DFT results

According to PBEsol, Heusler VNi2Sn (space group Fm-3m) has a cell volume V (16 atoms) of 212.0 Å³. At the MACE-MPA-0 (machine-learned potential) level, SrNiGa6 (space group P4/mmm) shows a unit-cell volume (Z = 1) of 153.8 Å³. At the r2SCAN level, TiWSn2 (space group P-3m1) shows a unit-cell volume of 1929 Å³ and a number of formula units Z of 20. According to r2SCAN, Hf3IrN (space group Cmcm) has a conventional cell volume (20 atoms) of 326.2 Å³ and a volume per atom of 16.31 Å³. According to r2SCAN, TiTaNb (space group I4mm) has a unit cell volume (6 atoms) of 106.2 Å³. According to PBE+D3(BJ), LiNa2SbI6 (space group P4/m) has a unit cell volume of 376.3 Å³ and a number of atoms in the cell of 10. According to AM05, Bi4GeTe7 (space group P-3m1, trigonal) has a volume of the conventional unit cell (Z = 1) of 394.6 Å³. At the r2SCAN level, In3GaN3Sb (space group R3m) shows a volume of the conventional unit cell (hexagonal axes) of 441.2 Å³ and a number of atoms in the cell of 24.